Calculated properties

- C2BrNO in P-1, P = 4.5 GPa: HSE06+BSE ground-state direct-exciton binding energy 2.255 eV, energy of the first bright exciton 2.856 eV
- Sn5Te7 in P-3m1, single Sn ↔ Te site swap, charge: 0: r2SCAN+rVV10 energy required to interchange two atoms on nearby lattice sites 1.15 eV
- Ba2Au3InGe4 in P-4m2: r2SCAN meta-GGA average Bader volume of Ba 25.6 Å³, average Bader volume of Au 25.9 Å³, average Bader volume of In 22.2 Å³, average Bader volume of Ge 20.7 Å³
- CaGa2Si2 in P-3m1: r2SCAN meta-GGA V_zz(Ca) 0.45 ×10²¹ V/m², EFG asymmetry parameter η at the Ca site 0.00, magnitude of C_Q(Ca) 0.445 MHz, position of the highest-frequency peak in the calcium NQR spectrum 0.095 MHz, V_zz(Ga) 4.94 ×10²¹ V/m², EFG asymmetry parameter η at the Ga site 0.00